First-principles data

## Th₃SeS₂ (I4/mmm)
r²SCAN results
magnetic moment: 0.00 μB per formula unit

## CoPt2Ni9 (P-3m1)
HSE results
remark: another spin order may be lower
magnetic moment: 11.63 μB per formula unit

## infinite-layer LaNiO₂
r2SCAN+U results
remark: in its own antiferromagnetic order
magnetic moment: 0.00 μB per formula unit

## Ca2ZnWO6 (P21/c)
r²SCAN results
magnetic moment: 0.00 μB per formula unit

## paramelaconite (Cu₄O₃)
PBE0 results
remark: in its own antiferromagnetic order
magnetic moment: 0.00 μB per formula unit

## LaSc2N3 (P-3m1)
r²SCAN results
magnetic moment: 0.00 μB per formula unit

## thallium lead selenide (Tl₄PbSe₃) (I4/mcm)
GGA-PBE results
magnetic moment: 0.00 μB per formula unit

## calcium cobalt aluminum oxide (Ca₂CoAlO₆) (C2/m)
HSEsol results
remark: another spin order may be lower
magnetic moment: 2.0 μB per formula unit

## Co-Pt-Pd compound Co₃Pt₂Pd₃ (P4mm)
GGA-PBEsol results
remark: another spin order may be lower
magnetic moment: 7.02 μB per formula unit

## Na-Cd compound NaCd₂ (Fd3̄m)
r²SCAN results
magnetic moment: 0.00 μB per formula unit

## rhombohedral BiFeO₃
r2SCAN+rVV10 results
magnetic moment: 0.00 μB per formula unit

## Nb2Si (I4/mcm)
r²SCAN results
magnetic moment: 0.00 μB per formula unit

## lanthanum rhodium phosphide (LaRhP) (P6₃/mmc)
r²SCAN results
magnetic moment: 0.00 μB per formula unit

## KLiNb2O4 (P-3m1)
r²SCAN results
magnetic moment: 0.00 μB per formula unit

## NiAs-type CrSb (P63/mmc)
r²SCAN results
remark: doubtful: a reported test of magnetic order or of stability may not show what is said of it; other calculations of this phase find no net moment
magnetic moment: 3.07 μB per formula unit

## Y-Pd-Pt-Al compound YPdPt₄Al₂ (I4/mmm)
r²SCAN results
magnetic moment: 0.00 μB per formula unit

## Tb-Ni-In compound Tb₂Ni₂In (Cmmm)
r²SCAN results
remark: 4f moments left out
magnetic moment: 0.00 μB per formula unit

## rhombohedral Al₄C₃
r²SCAN results
magnetic moment: 0.00 μB per formula unit

## Fe5Co3 (Cmmm)
GGA-PBEsol results
magnetic moment: 18.36 μB per formula unit

## Li₂HgSiO₄ (Pc)
r²SCAN results
magnetic moment: 0.00 μB per formula unit

## Sn3MnO (Pm-3m)
GGA-PBEsol results
remark: another spin order may be lower
magnetic moment: 4.16 μB per formula unit

## titanium platinum hydride (Ti₂PtH₂) (I4/mmm)
rev-vdW-DF2 results
magnetic moment: 0.00 μB per formula unit

## Ba2HoAsO6 (Fm-3m)
r²SCAN results
remark: 4f moments left out
magnetic moment: 0.00 μB per formula unit

## aluminum selenide (Al₅Se₈) (F4̄3m)
r2SCAN+rVV10 results
magnetic moment: 0.00 μB per formula unit